First-principles data

With DFT (r2SCAN), we obtain for C6H4Cu2N2S2 in Ama2 (remark: signs depend on the cell's orientation) a second-harmonic generation coefficient d31 of 12.9 pm/V, a second-harmonic generation coefficient d33 of 6.09 pm/V and a second-harmonic generation coefficient d32 of 1.05 pm/V.
Calculations on the strontium iron arsenide SrFe2As2 in I4/mmm, no. 139 with DFT (r2SCAN) yield a root-mean-square displacement of Sr along one axis at 298 K of 0.108 Å, a root-mean-square displacement of Fe along one axis at 298 K of 0.094 Å and a root-mean-square displacement of As along one axis at 298 K of 0.093 Å.
Calculations on CdHgTe2 in R3m with AM05 yield an atomic volume of 35 A^3/atom.
With r2SCAN+U and HSE06, we obtain for spinel ZnFe2O4 a frequency of the strongest IR mode of 319 1/cm, an integrated molar absorption coefficient of the strongest IR band of 2711 km/mol, a combined IR intensity of all vibrational modes of 5549 km/mol and a largest ωLO among the polar modes of 641 1/cm.
Calculations on the uranium nickel germanide UNi2Ge2 in I4/mmm, no. 139 with DFT (r2SCAN) yield a plasma energy of 3.41 eV, an rms band velocity at the Fermi level of 3.67 ×10⁵ m/s, a ρ0λ product of 16.5 ×10⁻¹⁶ Ω m², a min. plasma freq. of 2.68 eV, a ħω_p (max) of 3.73 eV and a ρλ product along the best axis of 13.4 ×10⁻¹⁶ Ω m².
Calculations on Al2 Be1 N4 Si1 in I-42m, no. 121 with hybrid DFT (HSE06) yield a theoretical lowest direct bandgap of 4.714 eV.
With DFT (r2SCAN), we obtain for Ba2Pd4AgSb3 in P-4m2 an atomic volume of 24 A^3/atom.
With r2SCAN+U+rVV10, we obtain for the thallium manganese actinium chloride Tl2MnAcCl8 in P-1, no. 2 a ΔE to next VB (same spin) of 0.01 eV.
Calculations on C1 N1 Sc6 Zn2 in Fm-3m, no. 225 with DFT (r2SCAN) yield an electric field gradient Vzz at N of 0.00 ×10²¹ V/m².
With r2SCAN shifted to the HSE06 gap, we obtain for orthorhombic-I ZrO2 an a-axis refractive index at 589 nm of 2.16, a refractive index n along [010] at λ = 589 nm of 2.23 and an index of refraction for c-polarized light (589 nm) of 2.19. In the lab, ZrO2 (phase not stated) shows a refractive index of 2.1 (at 633 nm) and a refractive index of 2.19.
Calculations on C12H16N2NiO8 in P-1 with r2SCAN+rVV10 yield a formation enthalpy of -0.5 eV/atom.
With r2SCAN+rVV10, we obtain for O4 Sn1 Te1 in C2, no. 5 a theoretical density of 6.52 g/cc, a decomposition energy ΔEd (compound minus competing phases) of 102 meV atom⁻¹ and a cohesive energy of 4.34 eV/atom.
With DFT (PBEsol), we obtain for intermetallic YZrCo4 in F-43m, no. 216 a modulus of rigidity of 71 GPa and a tensile modulus of 189 GPa.
Calculations on Ag1 Mn1 O1 S1 in P4/nmm, no. 129 with DFT (r2SCAN) yield an average QTAIM atomic volume of Ag of 19.4 Å^3, an average QTAIM atomic volume of Mn of 10.1 Å^3, an average QTAIM atomic volume of O of 12.7 Å^3 and an average QTAIM atomic volume of S of 22.6 Å^3.
Calculations on F6 Li2 Si1 in P-31m, no. 162 (using the Li2TiF6 cell parameters) with DFT (LDA) yield a theoretical lowest direct bandgap of 7.840 eV.
With r2SCAN+rVV10, we obtain for PbTe3 in P4/mmm an incompressibility of 49 GPa.
With r2SCAN with HSE06 band edges, we obtain for a Sn dopant on a Bi site (Sn(Bi)) in yttrium bismuth oxide YBiO3 in R3c, no. 161 (growth conditions most conducive to defect formation) a formation energy at the VBM for charge state 0 of 2.18 eV and a formation energy at the VBM for charge state -1 of 4.15 eV.
With DFT (r2SCAN), we obtain for CaAu2Zn2Ga2 in R-3m an atomic volume of 19 A^3/atom.
Calculations on CoRh5 in P4/mmm with r2SCAN + SOC yield an anisotropy constant K of 0.64 MJ/m³ and a magnetic anisotropy energy (MAE) of 0.32 meV per magnetic atom.
With r2SCAN with HSE06 band edges, we obtain for an Al dopant on a Hf site (Al(Hf)) in cubic HfV2O7 in Pa-3, no. 205 (remark: further charges may be stable) a ZPL position for electron capture by a center of charge 0 of 3.03 eV, a structural relaxation energy after a defect of charge 0 captures an electron of 0.81 eV, a mean phonon energy Eph for capture of an electron by the 0 charge state of 85 meV, a Huang–Rhys factor (lower bound) for electron capture in the 0 charge state of 9.5, a classical electron capture barrier ΔEb (initial charge 0) of 1.53 eV and a luminescence peak if a centre of charge 0 captures an electron radiatively of 2.22 eV.
Calculations on PbHfS3 in Pnma (at 600 K) with r2SCAN+rVV10 yield a cubic anharmonicity of the forces at classical thermal amplitudes as a percentage of the harmonic term of 25, a four-phonon percentage of the total scattering rate of heat-carrying phonons of 19 and a tunnelling contribution as a percentage of thermal conductivity of 24.
With r2SCAN+rVV10, we obtain for La4PtTeSe2 in P2/m a R(450 nm) of 23 %, a R(550 nm) of 16 %, a R(633 nm) of 25 % and a R(650 nm) of 29 %.
Calculations on Mn2ZrWO8 in Cmmm with r2SCAN+U and HSE06 yield a frequency of the strongest IR mode of 315 1/cm, an integrated molar absorption coefficient of the strongest IR band of 3811 km/mol, a combined IR intensity of all vibrational modes of 16025 km/mol and a largest ωLO among the polar modes of 796 1/cm.
With r2SCAN + SOC, we obtain for Ag3 Ga3 Se8 Si1 in P-4, no. 81 an intrinsic Saa(900 K) of -667 μV/K and an undoped c-axis Seebeck coefficient at 900 K of -670 μV/K.